First-principles data

1. tetragonal ScZrCu₂ (space group P4/mmm): r²SCAN ε″ (interband, 0.5 eV) 81, ε″ (interband, 0.75 eV) 60, ε″ (interband, 1 eV) 31, ε″ (interband, 1.25 eV) 17, ε″ (interband, 1.5 eV) 15, ε″ (interband, 2 eV) 11
2. orthorhombic Sr₂IrCuAl₄ (space group Amm2): r²SCAN ε″ (interband, 3 eV) 9.9, ε″ (interband, 5 eV) 5.2
3. trigonal RhPd₂In₆ (space group P-3m1): r²SCAN ε″ (interband, 0.5 eV) 41, ε″ (interband, 0.75 eV) 26, ε″ (interband, 1 eV) 22, ε″ (interband, 1.25 eV) 11, ε″ (interband, 1.5 eV) 7.8, ε″ (interband, 2 eV) 8.3
4. tetragonal Sc₂ZrAl₅ (space group I4/mmm): r²SCAN ε″ (interband, 3 eV) 14, ε″ (interband, 5 eV) 10